- Mg3HfZr2Ir3In3 (Imm2): MACE-MPA-0+D3(BJ) (machine-learned potential) isotropic aggregate V_S 2.406 km/s, θ_D from the mean sound velocity 309.2 K
- monoclinic CdHg₄Se₂STe₂ (#8): SevenNet-l3i5 (machine-learned potential) isotropic aggregate V_S 1.328 km/s, θ_D from the mean sound velocity 139.9 K
- tetragonal V-Mn-Pd compound V₂MnPd₉ (#123): r²SCAN isotropic aggregate V_S 2.648 km/s, θ_D from the mean sound velocity 360.6 K
- Ga6PAs4Sb (Pmm2): GGA-PBEsol isotropic aggregate V_S 2.833 km/s, θ_D from the mean sound velocity 328.4 K
- PNO (Cc): r²SCAN isotropic aggregate V_S 4.656 km/s, θ_D from the mean sound velocity 654.4 K
- orthorhombic Cd₂Mg₂STe₃ (#38): GGA-PBEsol isotropic aggregate V_S 1.713 km/s, θ_D from the mean sound velocity 182.7 K
- tetragonal K₄Li₄SeS₃ (#107): GGA-PBEsol isotropic aggregate V_S 2.827 km/s, θ_D from the mean sound velocity 334.5 K
- orthorhombic Ba₄SbBr₅ (#71): GGA-PBEsol isotropic aggregate V_S 1.550 km/s, θ_D from the mean sound velocity 150.0 K
- tetragonal magnesium germanide Mg₂Ge (#129): GGA-PBEsol isotropic aggregate V_S 3.026 km/s, θ_D from the mean sound velocity 367.5 K; vs experiment: Mg2Ge (Fm-3m): Debye temperature = 488 K
- Li3Sc3Ag3AlGa2 (Imm2): GGA-PBEsol isotropic aggregate V_S 2.976 km/s, θ_D from the mean sound velocity 388.8 K
- rhombohedral Ni-Ag-Au-In compound Ni₃Ag₂AuIn₆ (#148): PET-OMat-S (machine-learned potential) isotropic aggregate V_S 1.560 km/s, θ_D from the mean sound velocity 190.6 K
- TaNb3Ni4Si4 (Pm): r²SCAN isotropic aggregate V_S 3.552 km/s, θ_D from the mean sound velocity 497.7 K
- monoclinic HgTlInSnBr₄ (#8): GGA-PBEsol isotropic aggregate V_S 1.102 km/s, θ_D from the mean sound velocity 116.9 K
- orthorhombic La-Y-Ag-Al compound LaY₂Ag₆Al₆ (#69): PET-OMat-S (machine-learned potential) isotropic aggregate V_S 1.626 km/s, θ_D from the mean sound velocity 199.5 K
- monoclinic Si₃GeN₄ (#6): PET-OMat-S (machine-learned potential) isotropic aggregate V_S 5.026 km/s, θ_D from the mean sound velocity 698.9 K
- tetragonal Mg-Y-Ag-Au compound MgYAgAu (#139): PET-OMAD-S (machine-learned potential) isotropic aggregate V_S 1.812 km/s, θ_D from the mean sound velocity 222.6 K
- HfN (P63/mmc), started as NiAs type: GGA-PBEsol isotropic aggregate V_S 3.241 km/s, θ_D from the mean sound velocity 471.4 K; vs experiment: HfN (B1, Fm-3m): Debye temperature = 421 K (calorimetric, computed per mole of metal atoms, not per mole of all atoms, low-temperature specific heat)
- W5TaMo3 (Imm2): EAM (force field) isotropic aggregate V_S 2.880 km/s, θ_D from the mean sound velocity 379.6 K
- monoclinic Cd₅ZnTeS₃Se₂ (#8): Stillinger-Weber (force field) isotropic aggregate V_S 2.466 km/s, θ_D from the mean sound velocity 274.9 K
- tetragonal scandium hafnium bismuth arsenide Sc₄Hf₄Bi₃As (#107): PET-OMAD-S (machine-learned potential) isotropic aggregate V_S 1.783 km/s, θ_D from the mean sound velocity 211.3 K
- tetragonal Hf-Pd-Mn compound HfPdMn (#107): GGA-PBEsol isotropic aggregate V_S 2.238 km/s, θ_D from the mean sound velocity 295.9 K
- trigonal scandium tin lead sulfide Sc₆SnPbS (#156): MACE-MPA-0 (machine-learned potential) isotropic aggregate V_S 2.465 km/s, θ_D from the mean sound velocity 289.7 K
- orthorhombic Hf-Ti-Zr-Ag compound HfTi₂Zr₆Ag₃ (#65): PET-MAD-S 1.6 (machine-learned potential) (remark: doubtful: it relaxed to a cell whose proportions differ from the given one's by over 8%) isotropic aggregate V_S 1.890 km/s, θ_D from the mean sound velocity 230.6 K
- orthorhombic Nb-Ru compound NbRu₂ (#71): r²SCAN isotropic aggregate V_S 2.718 km/s, θ_D from the mean sound velocity 368.9 K
- monoclinic Ni-Pt-Cu-Ga compound Ni₅PtCu₄Ga₂ (#12): MACE-MPA-0 (machine-learned potential) isotropic aggregate V_S 2.532 km/s, θ_D from the mean sound velocity 367.4 K